According to r²SCAN+SOC, electrons in ScSbSe3 (R3m) (remark: The undoped crystal's own electrons and holes change the coefficient by 10 μV/K or more up to 10¹⁸ per cm³ at 900 K, and the second set's often at heavier doping and lower temperature too. Those values hang on the gap, and on giving electrons and holes the same relaxation time. r2SCAN usually makes a gap too narrow. HSE06 gives these bands a gap of 0.98 eV) has a Seebeck coefficient at 900 K (doping 1e+18 per cm³) of -340 μV/K, a Seebeck coefficient at 900 K (doping 1e+19 per cm³) of -450 μV/K, a Seebeck coefficient at 900 K (doping 1e+20 per cm³) of -272 μV/K and a Seebeck coefficient at 900 K (doping 1e+21 per cm³) of -141 μV/K.